First-principles data

Pu2BrCl3 (space group C2/m) by r2SCAN+rVV10 => cell volume per atom 29.5 Å3/atom